First-principles data

NiZnAl4 (I41/amd) / r2SCAN meta-GGA / λep⟨(ħω)²⟩ in r²SCAN, including any correction for spin–orbit coupling 278 meV² / logarithmically averaged phonon energy ħω_log 24.6 meV